Calculated properties

CuSn2As3 in Cc was studied in DFT (PBEsol), where its conventional cell volume (Z = 4) equals 606.4 Å³.
Lu6Co19Ru4 in F-43m, No. 216 was studied in DFT (r2SCAN), where its conventional cell volume equals 1634 Å³ and its number of atoms in the cell equals 116.
Within HSE06+D3, AgAu4I5 in I-42m, No. 121 is found to have a conventional cell volume of 611.2 Å³, a number of atoms in the cell of 20 and a volume per atom of 30.56 Å³.
Within SevenNet-0 (machine-learned potential), Ti2MoGe2 in P4/mbm, No. 127 is found to have a conventional cell volume (Z = 2) of 158.8 Å³ and a volume per atom of 15.88 Å³.
Within DFT (PBEsol), ErFeC2 in Amm2, No. 38 is found to have a conventional cell volume of 92.75 Å³, a number of formula units Z of 2 and a volume per atom of 11.59 Å³.
InSn2 in C2/m, No. 12 was studied in PET-OMat-S (machine-learned potential), where its conventional cell volume equals 168.3 Å³ and its number of atoms in the cell equals 6.
TaNbS in P4mm was studied in vdW-DF3-opt1, where its conventional cell volume equals 100.8 Å³, its number of formula units Z equals 2 and its volume per atom equals 16.80 Å³.
Ru3ZrN4 in C2/m was studied in DFT (r2SCAN), where its conventional cell volume equals 164.2 Å³ and its number of formula units Z equals 2.
Sc2PdCdZn2 in Amm2, No. 38 was studied in DFT (PBEsol), where its conventional cell volume (Z = 4) equals 416.9 Å³ and its volume per atom equals 17.37 Å³.
Within optPBE-vdW, LiNbCoAl in F-43m, No. 216 is found to have a conventional cell volume of 212.1 Å³, a number of formula units Z of 4 and a volume per atom of 13.26 Å³.
MnV4Co2Pd in I4/mmm, No. 139 was studied in DFT (PBEsol), where its conventional cell volume (16 atoms) equals 196.6 Å³ and its volume per atom equals 12.29 Å³.
Within DFT (r2SCAN), MnFe3 in Pmma, No. 51 (remark: doubtful) is found to have a conventional cell volume (8 atoms) of 100.7 Å³ and a volume per atom of 12.59 Å³.
Within DFT (PBEsol), ScGaIn2O6 in R3, No. 146 is found to have a conventional cell volume (hexagonal axes) of 346.5 Å³, a number of formula units Z of 3 and a volume per atom of 11.55 Å³.
Within DFT (r2SCAN), Cr4Mo3 in C2/m is found to have a conventional cell volume of 185.9 Å³ and a number of atoms in the cell of 14.
sulphur (S) in Pm-3m, No. 221 was studied in DFT-LDA, where its conventional cell volume equals 16.21 Å³ and its number of atoms in the cell equals 1.
Zn2STe in I-42d, No. 122 was studied in hybrid DFT (HSE06), where its conventional cell volume equals 385.3 Å³, its number of formula units Z equals 4 and its volume per atom equals 24.08 Å³.
Within hybrid DFT (HSE06), K3B6O10Br in R3m, No. 160 is found to have a conventional cell volume (hexagonal axes) of 793.2 Å³ and a number of formula units Z of 3.
Within r2SCAN+rVV10, SrYAgSSe2 in Cmcm, No. 63 is found to have a conventional cell volume of 580.5 Å³ and a number of formula units Z of 4.
GdMgAsO in P4/nmm was studied in MACE-MPA-0 (machine-learned potential), where its conventional cell volume equals 150.9 Å³ and its number of formula units Z equals 2.
sodium iridate (Na2IrO3) in C2/m, No. 12 was studied in SevenNet-0 (machine-learned potential), where its conventional cell volume equals 283.0 Å³ and its number of atoms in the cell equals 24.
Within DFT (PBEsol), NaLi3H4Se4 in P2 is found to have a conventional cell volume of 228.5 Å³ and a number of formula units Z of 1.
La2TiIr3Ge4 in P-4m2, No. 115 was studied in DFT (r2SCAN), where its conventional cell volume equals 192.1 Å³, its number of atoms in the cell equals 10 and its volume per atom equals 19.21 Å³.
boron nitride (BN) in Fmm2, No. 42 was studied in vdW-DF3-opt1, where its conventional cell volume (8 atoms) equals 71.34 Å³.
Cd2PbZnSe4 in I-42m, No. 121 was studied in DFT (PBEsol), where its conventional cell volume equals 460.2 Å³ and its number of atoms in the cell equals 16.